DFT results

## TlLaTe₂ (R3̄m)
HSE06 results
calculated minimum direct energy gap: 2.18 eV